Computed values

Q: What does r²SCAN+rVV10 give for CdIn2SiAs4 (I-42m)?
A: The isochoric heat capacity (50 K) is 67.2 J/(mol K), the isochoric heat capacity (100 K) is 124.8 J/(mol K), the isochoric heat capacity (200 K) is 171.2 J/(mol K), the isochoric heat capacity (298 K) is 185.6 J/(mol K), the isochoric heat capacity (600 K) is 196.0 J/(mol K) and the isochoric heat capacity (1000 K) is 198.4 J/(mol K).

Task: estimate the r²SCAN result for Ca3RhC4 (C2/m).
Answer: energy above hull 36 meV/atom, cohesive energy 5.54 eV/atom, states at Fermi level 0.27 per eV per atom, unenhanced Sommerfeld coefficient 5.04 mJ/(mol K²) and density 3.51 g/cm³

Q: What does r²SCAN+rVV10 give for Ag2PoAt (P-1, triclinic)?
A: The energy above hull is 64 meV/atom, the states at Fermi level is 0.06 per eV per atom, the unenhanced Sommerfeld coefficient is 0.52 mJ/(mol K²), the density is 8.50 g/cm³ and the formation energy with spin-orbit coupling is 0.035 eV/atom.

Task: estimate the r²SCAN+rVV10 result for Cd2HgTe2Se (Cmc21, orthorhombic).
Answer: isochoric heat capacity (50 K) 80.4 J/(mol K), isochoric heat capacity (100 K) 121.8 J/(mol K), isochoric heat capacity (200 K) 141.6 J/(mol K), isochoric heat capacity (298 K) 145.8 J/(mol K), isochoric heat capacity (600 K) 148.8 J/(mol K) and isochoric heat capacity (1000 K) 149.4 J/(mol K)

Task: estimate the a learned potential, harmonic, on a structure that the potential relaxed and DFT didn't result for MgCaF4 (P21/c, monoclinic).
Answer: ratio of the lowest phonon gap's upper edge to its lower (1 if there is no gap) by a learned potential 1, zero-point energy by a learned potential 54.8 meV per atom and vibrational entropy at 298 K by a learned potential 127.8 J/(mol K)

Task: estimate the r²SCAN+rVV10 result for AuSr2As2 (C2/m, monoclinic).
Answer: energy above hull 80 meV/atom, cohesive energy 3.84 eV/atom, states at Fermi level 0.05 per eV per atom, unenhanced Sommerfeld coefficient 0.55 mJ/(mol K²), density 6.61 g/cm³ and formation energy with spin-orbit coupling -1.075 eV/atom

Q: What does PBEsol+DMFT give for MoTiSSe3 (P3m1, trigonal) (biaxial ε_∥ = +1.6%, (0001) plane)?
A: The electronic heat capacity coefficient γ is 3.690 mJ/(mol K²).

Q: What does r²SCAN give for PdAu6Zn5 (Cmmm)?
A: The energy above hull is 24 meV/atom, the cohesive energy is 2.91 eV/atom, the states at Fermi level is 0.29 per eV per atom, the unenhanced Sommerfeld coefficient is 8.0 mJ/(mol K²), the density is 14.15 g/cm³ and the formation energy with spin-orbit coupling is -0.250 eV/atom.

Q: What does r²SCAN give for Ga2PtRh3 (Pmc21, orthorhombic)?
A: The energy above hull is 0.0 meV/atom, the cohesive energy is 5.13 eV/atom, the states at Fermi level is 0.64 per eV per atom, the unenhanced Sommerfeld coefficient is 9.00 mJ/(mol K²), the density is 12.71 g/cm³ and the formation energy with spin-orbit coupling is -0.509 eV/atom.

Task: estimate the r²SCAN+U result for AlCrSnO6 (P42nm).
Answer: vibrational entropy (50 K) 4.5 J/(mol K), vibrational entropy (100 K) 22.5 J/(mol K), vibrational entropy (200 K) 77.4 J/(mol K), vibrational entropy (298 K) 133.2 J/(mol K), vibrational entropy (600 K) 262.8 J/(mol K) and vibrational entropy (1000 K) 370.8 J/(mol K)

Q: What does PBEsol+DMFT give for Mo2SnS5Te (P3m1, trigonal)?
A: The electronic heat capacity coefficient γ is 2.862 mJ/(mol K²).

Q: What does r²SCAN give for Pt2Ni (Pnma, orthorhombic)?
A: The energy above hull is 23 meV/atom, the cohesive energy is 5.44 eV/atom, the states at Fermi level is 0.89 per eV per atom, the unenhanced Sommerfeld coefficient is 6.30 mJ/(mol K²), the density is 17.74 g/cm³ and the formation energy with spin-orbit coupling is -0.090 eV/atom.

Task: estimate the r²SCAN+rVV10 result for amorphous silicon aluminum zirconium oxynitride (Al/(Si+Al+Zr) = 0.35, Zr/(Si+Al+Zr) = 0.09, N/(N+O) = 0.34) (remark: a learned potential made the glass).
Answer: vibrational entropy at 300 K 1.55 k_B per atom and zero-point energy 99.0 meV/atom

Q: What does r²SCAN+rVV10 give for UNa8O6 (R-3, rhombohedral)?
A: The isochoric heat capacity (50 K) is 52 J/(mol K), the isochoric heat capacity (100 K) is 160 J/(mol K), the isochoric heat capacity (200 K) is 279 J/(mol K), the isochoric heat capacity (298 K) is 324 J/(mol K), the isochoric heat capacity (600 K) is 360 J/(mol K) and the isochoric heat capacity (1000 K) is 369 J/(mol K).

Task: estimate the r²SCAN result for AuLa2Ge3 (Fmmm, orthorhombic).
Answer: energy above hull 10 meV/atom, cohesive energy 4.70 eV/atom, states at Fermi level 0.34 per eV per atom, unenhanced Sommerfeld coefficient 4.80 mJ/(mol K²), density 8.07 g/cm³ and formation energy with spin-orbit coupling -0.892 eV/atom

Task: estimate the PBEsol+DMFT result for PdPtGe (P4/nmm, tetragonal).
Answer: electronic heat capacity coefficient γ 1.092 mJ/(mol K²)

Q: What does r²SCAN give for AlMg14CuO16 (P4/mmm, tetragonal)?
A: The vibrational entropy (50 K) is 10 J/(mol K), the vibrational entropy (100 K) is 64 J/(mol K), the vibrational entropy (200 K) is 266 J/(mol K), the vibrational entropy (298 K) is 474 J/(mol K), the vibrational entropy (600 K) is 947 J/(mol K) and the vibrational entropy (1000 K) is 1334 J/(mol K).

Q: What does PET-MAD, harmonic, at constant volume, on a structure that the potential relaxed and DFT didn't give for Hf2GeN4 (Pmma, orthorhombic)?
A: The harmonic heat capacity at 298 K by a learned potential is 126.7 J/(mol K).

Task: estimate the r²SCAN result for ZrSc5 (Cm, monoclinic).
Answer: energy above hull 9 meV/atom, cohesive energy 4.30 eV/atom, states at Fermi level 0.90 per eV per atom, unenhanced Sommerfeld coefficient 12.66 mJ/(mol K²) and density 3.56 g/cm³

Q: What does PBEsol+DMFT give for the (11-20) surface of VTi2ZrN4 (R-3m, rhombohedral) (4.5-Å-thick slab)?
A: The electronic heat capacity coefficient γ is 12.240 mJ/(mol K²).

Task: estimate the r²SCAN result for TaNb2Ga (P4/mmm).
Answer: energy above hull 47 meV/atom, cohesive energy 6.15 eV/atom, states at Fermi level 0.42 per eV per atom, unenhanced Sommerfeld coefficient 3.96 mJ/(mol K²), density 10.55 g/cm³ and formation energy with spin-orbit coupling -0.238 eV/atom

Task: estimate the r²SCAN result for Sr2Mg2Zn (C2/c).
Answer: energy above hull 57 meV/atom, cohesive energy 1.79 eV/atom, states at Fermi level 0.70 per eV per atom, unenhanced Sommerfeld coefficient 8.30 mJ/(mol K²) and density 3.04 g/cm³

Task: estimate the r²SCAN result for Ir2La2Ge (C2/c, monoclinic).
Answer: energy above hull 21 meV/atom, cohesive energy 6.07 eV/atom, states at Fermi level 0.58 per eV per atom, unenhanced Sommerfeld coefficient 6.80 mJ/(mol K²), density 11.05 g/cm³ and formation energy with spin-orbit coupling -0.859 eV/atom

Q: What does r²SCAN give for Pt2Pd9Rh (P4/mmm, tetragonal)?
A: The energy above hull is 27 meV/atom, the cohesive energy is 4.47 eV/atom, the states at Fermi level is 1.40 per eV per atom, the unenhanced Sommerfeld coefficient is 39.7 mJ/(mol K²), the density is 13.45 g/cm³ and the formation energy with spin-orbit coupling is 0.005 eV/atom.